Calculated properties

| formula | symmetry | theory | result |
|---|---|---|---|
| NaZnP | P63/mmc | DFT (r2SCAN) | volume of the unit cell (Z = 2) 119.3 Å³ |
| LiCrC (lithium chromium carbide) | F-43m, cubic | DFT (PBE) | volume of the unit cell (12 atoms) 111.0 Å³ |
| CaCu4Sn | F-43m | DFT (PBEsol) | volume of the unit cell 363.6 Å³; number of formula units Z 4 |
| Na2LaYS4 (sodium lanthanum yttrium sulfide) | P2/m, monoclinic | DFT (r2SCAN) | volume of the unit cell 192.0 Å³; number of atoms in the cell 8 |
| Mo-Pt compound MoPt3 | I4/mmm, tetragonal | DFT (r2SCAN) | volume of the unit cell (Z = 2) 121.6 Å³ |
| kieserite-type H2CoSeO5 | - | MACE-MPA-0 (machine-learned potential) | volume of the unit cell (Z = 4) 401.6 Å³ |
| Rb2PtS2 | Immm | OFR2 | volume of the unit cell 256.8 Å³; number of atoms in the cell 10 |
| CrRhTe4 | P2/m | r2SCAN+rVV10 | volume of the unit cell 150.1 Å³; number of atoms in the cell 6 |